DFT results

Q: What does r²SCAN give for a (010)-oriented lanthanum tantalate surface (space group C2/c) (terminated by 2 O, with La beneath)?
A: The E_surf is 0.69 J m-2.

Task: estimate the r2SCAN+rVV10 result for a (312)-oriented Th2Hg surface (space group I4/mcm).
Answer: E_surf 1.36 J m-2

Q: What does r²SCAN give for the (10-10) surface of Ni6GeSb (space group P-6m2) (no spin)?
A: The E_surf is 1.37 J m-2.

Q: What does r²SCAN give for the (01-18) surface of CuPt-ordered InGaP2 (space group R3m)?
A: The E_surf is 0.75 J m-2.

Q: What does HSE06 give for a (010)-oriented CuSnBiSe3 surface (space group P21/m) (8.1 Å slab)?
A: The E_surf is 0.19 J m-2.

Task: estimate the r²SCAN result for a (100)-oriented spinel magnesium indium sulfide surface.
Answer: E_surf 0.63 J m-2

Q: What does r²SCAN give for a (102)-oriented MgHgCd2Se4 surface (space group I-42m)?
A: The E_surf is 0.36 J m-2.

Q: What does HSE06 give for the (100) surface of YCoSi (space group P4/nmm) (9.8 Å film) (remark: doubtful: it includes the strain energy of another functional's geometry)?
A: The E_surf is 1.78 J m-2.

Task: estimate the r2SCAN+rVV10 result for a (100)-oriented Ag4Sn3Se8 surface (space group P4132).
Answer: E_surf 0.44 J m-2

Q: What does r²SCAN give for a (001)-oriented Y3Pt2Zn3 surface (space group Cmcm)?
A: The E_surf is 1.08 J m-2.

Task: estimate the MS-B86bl result for a (11-20)-oriented InAl3As2Sb2 surface (space group P3m1) (6.4 Å slab) (remark: doubtful: it includes the strain energy of another functional's geometry).
Answer: E_surf 0.44 J m-2

Q: What does r²SCAN give for a (001)-oriented ScRh2Ge surface (space group I4/mmm) (terminated by a half-occupied layer of Rh, with ScGe beneath)?
A: The E_surf is 1.88 J m-2.